monoclinic BaSr₂As₂S₆ (space group Cc, No. 9) was studied in r2SCAN, without spin-orbit coupling, averaged at 300 K, over all directions, where its mean hole mass equals 3.07 mₑ.
Within r2SCAN, averaged at 300 K, over all directions, tetragonal NaTbO₂ (space group I4₁/amd, No. 141) is found to have a mean hole mass of 0.96 mₑ.
Within r2SCAN+rVV10, without spin-orbit coupling, averaged at 300 K, over all directions, orthorhombic MgZn₂S₃ (space group Cmc2₁, No. 36) is found to have a mean hole mass of 1.41 mₑ.